Computed values

| compound | space group | case | theory | remark | result | experimental value |
|---|---|---|---|---|---|---|
| GaBr2I | P63/mmc | -1.5% biaxial strain in the (11-20) plane, other dimensions held | r2SCAN | - | average electronic part of the relative permittivity 4.870; orientationally averaged refractive index in the long-wavelength limit 2.207 | - |
| Mg2InSbN4 | Pmn2_1 | - | AK13 | - | average electronic part of the relative permittivity 4.962; orientationally averaged refractive index in the long-wavelength limit 2.228 | - |
| Zn4TaNbN6 | Cm | - | r2SCAN | - | average electronic part of the relative permittivity 6.647; orientationally averaged refractive index in the long-wavelength limit 2.578 | - |
| K5AuBr4 | C2/m | - | PBEsol | - | average electronic part of the relative permittivity 2.868; orientationally averaged refractive index in the long-wavelength limit 1.693 | - |
| Rb2NaIrCl6 | Fm-3m | - | r2SCAN | - | average electronic part of the relative permittivity 2.986; orientationally averaged refractive index in the long-wavelength limit 1.728; birefringence n∥ − n⊥ relative to the optic axis 0.000 | - |
| KYIn2I3Cl3 | P1 | - | PBEsol | - | average electronic part of the relative permittivity 4.299; orientationally averaged refractive index in the long-wavelength limit 2.073 | - |
| MgHgS2 | Pmc2_1 | - | PBEsol | doubtful | average electronic part of the relative permittivity 6.200; orientationally averaged refractive index in the long-wavelength limit 2.490 | - |
| BiNbO4 (bismuth niobate) | Cmc2_1 | - | PBEsol | - | average electronic part of the relative permittivity 6.606; orientationally averaged refractive index in the long-wavelength limit 2.570 | - |
| Cs3La3TeS5 | Cm | - | r2SCAN | - | average electronic part of the relative permittivity 4.610; orientationally averaged refractive index in the long-wavelength limit 2.147 | - |
| HfSnO4 | I-4m2 | - | r2SCAN | - | average electronic part of the relative permittivity 3.814; orientationally averaged refractive index in the long-wavelength limit 1.953; birefringence n∥ − n⊥ relative to the optic axis 0.014 | - |
| Lu2Si2O7 (lutetium pyrosilicate) | C2/m | - | N12 | - | average electronic part of the relative permittivity 3.110; orientationally averaged refractive index in the long-wavelength limit 1.764 | Lu2Si2O7 (C2/m): refractive index 1.74 (Ce-doped) |
| MgZnS2 | Pna2_1 | - | PBEsol | - | average electronic part of the relative permittivity 4.984; orientationally averaged refractive index in the long-wavelength limit 2.232 | - |
| Rb2TeS2 | Cmc2_1 | +3% equibiaxial strain in (001) | PBEsol | doubtful | average electronic part of the relative permittivity 6.251; orientationally averaged refractive index in the long-wavelength limit 2.500 | - |
| La2STeH2 | P-3m1 | - | r2SCAN | - | average electronic part of the relative permittivity 7.697; orientationally averaged refractive index in the long-wavelength limit 2.774; birefringence n∥ − n⊥ relative to the optic axis -0.023 | - |
| MgCd3S3Se | P3m1 | - | PBEsol | doubtful | average electronic part of the relative permittivity 5.919; orientationally averaged refractive index in the long-wavelength limit 2.433 | - |
| MgCd2S2Te | Imm2 | - | r2SCAN | - | average electronic part of the relative permittivity 5.418; orientationally averaged refractive index in the long-wavelength limit 2.328 | - |